Calculated properties

Hf2ZrC2 (space group C2/m), (10-1) surface; r2SCAN; E_vac − E_F: 3.5 eV